[HSE06] Au2SiTe3 (Cc): unit cell volume = 704.2 Å³, number of formula units Z = 4, volume per atom = 29.34 Å³